Calculations on AlCo₂Ni [P4/mmm] with PBEsol+DMFT yield an electronic heat capacity coefficient γ of 54.92 mJ/(mol K²).

Calculations on Ag₂Pd₄Zn [Immm] with PBEsol+DMFT yield an electronic heat capacity coefficient γ of 6.699 mJ/(mol K²).

With r2SCAN+rVV10, we obtain for AsLa₄Se₃ [Cmmm] an energy above hull of 0.0 meV/atom, a cohesive energy of 5.71 eV/atom, a states at Fermi level of 0.49 per eV per atom, an unenhanced Sommerfeld coefficient of 9.28 mJ/(mol K²) and a density of 6.33 g/cm³.

With r2SCAN, we obtain for CaLa₄N₄ [I4/m] an energy above hull of 33 meV/atom, a cohesive energy of 5.43 eV/atom, a states at Fermi level of 0.26 per eV per atom, an unenhanced Sommerfeld coefficient of 5.58 mJ/(mol K²) and a density of 5.91 g/cm³.

With r2SCAN+U, we obtain for Ce₃O₆Rb₂ [C2/m] a states at Fermi level of 1.02 per eV per atom, an unenhanced Sommerfeld coefficient of 26.4 mJ/(mol K²) and a density of 5.06 g/cm³.

Calculations on NiInNbS3 [Cmcm] with r2SCAN yield an energy above hull of 105 meV/atom, a cohesive energy of 4.54 eV/atom, a states at Fermi level of 0.18 per eV per atom, an unenhanced Sommerfeld coefficient of 2.64 mJ/(mol K²) and a density of 5.39 g/cm³.

With r2SCAN, we obtain for FeO₆RuSn [P4₂nm] an energy above hull of 42 meV/atom, a cohesive energy of 4.94 eV/atom, a states at Fermi level of 0.04 per eV per atom, an unenhanced Sommerfeld coefficient of 0.81 mJ/(mol K²), a density of 6.23 g/cm³ and a formation energy with spin-orbit coupling of -1.462 eV/atom.

With r2SCAN, we obtain for In₂Mg₂Ni₃ [R3̄m] an energy above hull of 30 meV/atom, a cohesive energy of 3.35 eV/atom, a states at Fermi level of 0.35 per eV per atom, an unenhanced Sommerfeld coefficient of 5.74 mJ/(mol K²) and a density of 6.72 g/cm³.

With r2SCAN, we obtain for Mn₂PdTi₃ [P4/mmm] an energy above hull of 0.0 meV/atom, a cohesive energy of 4.42 eV/atom, a states at Fermi level of 0.25 per eV per atom, an unenhanced Sommerfeld coefficient of 3.54 mJ/(mol K²) and a density of 7.21 g/cm³.

With r2SCAN, we obtain for As₂MgPd₇ [I4/mmm] an energy above hull of 13 meV/atom, a cohesive energy of 4.08 eV/atom, a states at Fermi level of 0.30 per eV per atom, an unenhanced Sommerfeld coefficient of 7.2 mJ/(mol K²) and a density of 9.49 g/cm³.

Calculations on zinc-blende indium(III) phosphide (InP) [F4̄3m] with r2SCAN+rVV10, harmonic yield a ratio of the lowest phonon gap's upper edge to its lower (1 if there is no gap) by r2SCAN of 1.67, a zero-point energy by r2SCAN of 38.6 meV per atom and a vibrational entropy at 298 K by r2SCAN of 63.4 J/(mol K). As measured, it has a standard entropy of 59.8 J/(mol K) (298 K).

With r2SCAN+rVV10, we obtain for CrS₆Ti₂ [C2/m] an isochoric heat capacity (50 K) of 30.6 J/(mol K), an isochoric heat capacity (100 K) of 98.1 J/(mol K), an isochoric heat capacity (200 K) of 174.6 J/(mol K), an isochoric heat capacity (298 K) of 199.8 J/(mol K), an isochoric heat capacity (600 K) of 217.8 J/(mol K) and an isochoric heat capacity (1000 K) of 222.3 J/(mol K).

Calculations on CoHf₂Ni₆ [C2/m] with PBEsol+DMFT yield an electronic heat capacity coefficient γ of 31.221 mJ/(mol K²).

Calculations on Fe₈MgTa₃ [P3m1] with r2SCAN yield an energy above hull of 41 meV/atom, a cohesive energy of 5.26 eV/atom, a states at Fermi level of 0.70 per eV per atom, an unenhanced Sommerfeld coefficient of 19.7 mJ/(mol K²), a density of 10.45 g/cm³ and a formation energy with spin-orbit coupling of -0.025 eV/atom.

Calculations on CoCuNi₂Pt₄ [P4mm] with PBEsol+DMFT yield an electronic heat capacity coefficient γ of 69.240 mJ/(mol K²).

Calculations on CuS₂Sc [C2/m] with r2SCAN yield a vibrational entropy (50 K) of 9.2 J/(mol K), a vibrational entropy (100 K) of 33.6 J/(mol K), a vibrational entropy (200 K) of 80.4 J/(mol K), a vibrational entropy (298 K) of 114.8 J/(mol K), a vibrational entropy (600 K) of 181.2 J/(mol K) and a vibrational entropy (1000 K) of 231.2 J/(mol K).

With PBEsol+DMFT, we obtain for Pd₂Pt [Cmcm] (in the unit cell of PtNi₂) an electronic heat capacity coefficient γ of 10.293 mJ/(mol K²).

With PBEsol+DMFT, we obtain for a Ge₂Ta₂Ti(100) slab [P4/mbm] (6.7 Å slab) an electronic heat capacity coefficient γ of 12.000 mJ/(mol K²).

With r2SCAN+rVV10, we obtain for LaSb₄ScY₂ [P2/m] an energy above hull of 45 meV/atom, a cohesive energy of 4.86 eV/atom, a states at Fermi level of 0.11 per eV per atom, an unenhanced Sommerfeld coefficient of 2.16 mJ/(mol K²), a density of 5.90 g/cm³ and a formation energy with spin-orbit coupling of -1.323 eV/atom.

With r2SCAN, we obtain for AlGd₃O₆ [Cmc2₁] an isochoric heat capacity (50 K) of 33 J/(mol K), an isochoric heat capacity (100 K) of 84 J/(mol K), an isochoric heat capacity (200 K) of 157 J/(mol K), an isochoric heat capacity (298 K) of 194 J/(mol K), an isochoric heat capacity (600 K) of 232 J/(mol K) and an isochoric heat capacity (1000 K) of 243 J/(mol K).

With r2SCAN, we obtain for GaSc₂Zr [Pmma] an energy above hull of 89 meV/atom, a cohesive energy of 4.47 eV/atom, a states at Fermi level of 0.79 per eV per atom, an unenhanced Sommerfeld coefficient of 7.48 mJ/(mol K²) and a density of 4.89 g/cm³.

With r2SCAN+rVV10, we obtain for Ba₂GaInS₅ [Cmc2₁] a vibrational entropy (50 K) of 43.2 J/(mol K), a vibrational entropy (100 K) of 114.3 J/(mol K), a vibrational entropy (200 K) of 231.3 J/(mol K), a vibrational entropy (298 K) of 311.4 J/(mol K), a vibrational entropy (600 K) of 462.6 J/(mol K) and a vibrational entropy (1000 K) of 576.0 J/(mol K).

Calculations on La4PTe3 [I4/mmm] with r2SCAN+rVV10 yield an energy above hull of 50 meV/atom, a cohesive energy of 5.33 eV/atom, a states at Fermi level of 0.50 per eV per atom, an unenhanced Sommerfeld coefficient of 9.36 mJ/(mol K²), a density of 6.23 g/cm³ and a formation energy with spin-orbit coupling of -1.827 eV/atom.

With r2SCAN, we obtain for Ba2SrAl2As4 [C2/m] a lowest optical phonon at the zone centre (negative if imaginary) of 53.12 cm⁻¹, a mean linear thermal expansion coefficient at 300 K of 13.91 10⁻⁶/K, a mean Grüneisen parameter at 300 K of 1.189, a heat capacity at constant pressure at 300 K of 215.37 J/(mol K) and an entropy at 298.15 K of 335.43 J/(mol K).